Computed values

trigonal ZrSn2S6 (P-31m) was studied in r²SCAN+rVV10, where its net magnetic moment equals 0.00 μB/formula unit.
Within r²SCAN+rVV10, cubic Zr3Ni3Sb4 (I-43d) is found to have a total magnetic moment of 0.00 μB per formula unit.
cubic U2Ni21B6 (Fm-3m) was studied in r2SCAN (remark: the magnetic order is undecided), where its magnetic moment equals 0.74 μB/formula unit.
rhombohedral Pb2GaTaO6 (R3) was studied in r2SCAN, where its net moment equals 0.00 μB per formula unit.
Within r²SCAN+rVV10, tetragonal LiOsAs (P4/nmm) is found to have a magnetic moment of 0.00 μB/formula unit.
Within r2SCAN, monoclinic Co4Si3 (P21) (remark: the magnetic order is undecided) is found to have a total magnetic moment of 1.93 μB per formula unit.
LiSmTe2 (R-3m) was studied in r2SCAN (remark: 4f moments left out), where its net magnetic moment per formula unit equals 0.00 μB.
Within r²SCAN+rVV10, orthorhombic Nb7Co6Au8Sn7 (Amm2) is found to have a magnetic moment per formula unit of 0.00 μB.
Within r2SCAN, monoclinic ScCrVSe4 (Cm) is found to have a magnetic moment of 0.00 μB per formula unit.
Within r²SCAN+D3, MnIrSn (F-43m) (remark: in its own antiferromagnetic order) is found to have a magnetic moment of 0.00 μB per formula unit.
orthorhombic YSb3S6 (Pmn21) was studied in HSEsol, where its net magnetic moment per formula unit equals 0.00 μB.
Within r2SCAN, rhombohedral Sc2Mn2Co15 (R-3m) is found to have a net magnetic moment of 31.28 μB per formula unit.
tetragonal Ni6InSi (P4/mmm) was studied in r2SCAN (remark: the magnetic order is undecided), where its magnetic moment equals 0.00 μB per formula unit.
V6PtGa (Pm-3) was studied in r2SCAN, where its magnetic moment equals 0.00 μB per formula unit.
Within PBEsol, trigonal YbMn2Sb2 (P-3m1) is found to have a magnetic moment of 0.00 μB/formula unit.
monoclinic SrCa2BiN3 (P21/m) was studied in r2SCAN, where its magnetic moment equals 0.00 μB per formula unit.
trigonal Mn2SeTe (P3m1) was studied in WC (remark: not the ground state), where its magnetic moment per formula unit equals 9.93 μB.
Ni5RuPt5Cu (Pmmm) was studied in r2SCAN, where its magnetic moment per formula unit equals 8.12 μB.
MnAgAl2 (P4/mmm) was studied in LDA (remark: other calculations of this phase find no net moment), where its magnetic moment equals 2.11 μB per formula unit.
Within r²SCAN+rVV10, K3Ag4Te4 (I-43m) is found to have a total spin moment of 0.00 μB/formula unit.
hexagonal NiSnO2 (P63/mmc) was studied in BLYP (remark: not the ground state), where its net moment per formula unit equals 1.47 μB.
Within PBEsol, tetragonal Hf3VNi4 (P4/mmm) (remark: another spin order may be lower) is found to have a net moment per formula unit of 1.69 μB.
tetragonal KO2 was studied in r2SCAN, where its magnetic moment equals 1.00 μB/formula unit.
monoclinic Tl2Cu2PaS4 (C2/m) was studied in r2SCAN, where its net magnetic moment per formula unit equals 1.0 μB.